r2SCAN+rVV10 predicts that WMoIrB$_{2}$ (No. 44) has a total magnetic moment of 0.00 μB per formula unit. r2SCAN meta-GGA predicts that Cr2Zn (P-3m1) has a net magnetic moment of 0.00 μB/formula unit. DFT-LDA gives Tl2MoCl6 (Fm-3m) (remark: another spin order may be lower) a magnetic moment of 2.00 μB per formula unit. r2SCAN+D3 gives SbAsF8 (P1) a net magnetic moment of 0.00 μB per formula unit. r2SCAN meta-GGA predicts that Ba3Sr4Gd3Y3PtTe12 (R3) (remark: the magnetic order is undecided) has a total magnetic moment of 7.01 μB per formula unit. DFT (PBEsol) gives CuZn$_{2}$Al (No. 99) a magnetic moment per formula unit of 0.00 μB. r2SCAN meta-GGA predicts that LiRuBr$_{4}$ (No. 82) (remark: doubtful: a missing or small moment may come from starting with too little spin, or none; another spin order may be lower) has a net moment of 1.00 μB/formula unit. r2SCAN meta-GGA predicts that TiPd$_{4}$Zn$_{5}$ (No. 123) has a magnetic moment of 0.00 μB/formula unit. r2SCAN+rVV10 gives BaIn2O4 (Fd-3m) a magnetic moment of 0.00 μB/formula unit. r2SCAN+U predicts that SrCaCuF$_{6}$ (No. 15) has a total magnetic moment of 1.00 μB/formula unit. r2SCAN+rVV10 gives α-CsHF2 (I4/mcm) a total magnetic moment per formula unit of 0.00 Bohr magnetons. r2SCAN meta-GGA gives Zn$_{2}$SeS (No. 160) a magnetic moment of 0.00 μB per formula unit. r2SCAN+rVV10 predicts that TlSn2Te3 (P-3m1) has a total magnetic moment of 0.00 μB per formula unit. r2SCAN+U predicts that Y2Ni2Te3O12 (C2/m) has a net magnetic moment of 0.00 μB/formula unit. r2SCAN meta-GGA predicts that Y$_{4}$CoGe$_{8}$ (No. 25) has a magnetic moment of 0.00 μB/formula unit. r2SCAN meta-GGA gives Ru$_{4}$C (No. 194) a total magnetic moment of 0.00 μB per formula unit. DFT (PBE) gives LuNiGe$_{2}$ (No. 71) a magnetic moment of 0.00 μB per formula unit. r2SCAN meta-GGA gives Rh$_{2}$MnIn (No. 123) a magnetic moment of 4.63 μB/formula unit. r2SCAN meta-GGA gives Zr$_{4}$SiC$_{3}$ (No. 194) a total spin moment of 0.00 μB/formula unit. r2SCAN meta-GGA gives Ba$_{2}$Ru$_{3}$O$_{9}$ (No. 197) a magnetic moment of 0.00 μB/formula unit. r2SCAN meta-GGA gives La4RuSi5O18 (Pm) a magnetic moment per formula unit of 0.00 μB. r2SCAN meta-GGA gives YAu$_{3}$O$_{3}$ (No. 12) a magnetic moment per formula unit of 0.00 μB. r2SCAN meta-GGA gives Ag3ScGeO5 (P21/c) a net magnetic moment of 0.00 μB/formula unit. r2SCAN meta-GGA gives ZrTiMn$_{4}$ (No. 186) a total magnetic moment of 0.00 μB/formula unit. DFT (PBEsol) gives TiVO$_{4}$ (No. 109) a net magnetic moment of 1.00 μB per formula unit. r2SCAN meta-GGA predicts that PbBr$_{2}$ (No. 147) has a total magnetic moment of 0.00 μB per formula unit. r2SCAN meta-GGA gives Hf$_{2}$Pd$_{2}$In (No. 127) a total spin moment of 0.00 μB per formula unit. r2SCAN meta-GGA predicts that Al$_{8}$C$_{3}$N$_{4}$ (No. 166) has a net moment per formula unit of 0.00 μB. DFT (PBEsol) predicts that DyScZn$_{2}$Ga$_{2}$ (No. 156) (remark: 4f moments left out) has a magnetic moment of 0.00 μB/formula unit. r2SCAN meta-GGA predicts that YCoRu$_{3}$B$_{4}$ (No. 11) has a magnetic moment of 0.00 μB/formula unit. r2SCAN meta-GGA predicts that Ti$_{3}$Ni$_{12}$Ga (No. 187) has a net moment of 0.56 μB/formula unit. r2SCAN meta-GGA predicts that Tb$_{2}$MgNi$_{9}$Zn$_{3}$B$_{3}$ (No. 166) (remark: 4f moments left out) has a total spin moment of 0.00 μB/formula unit.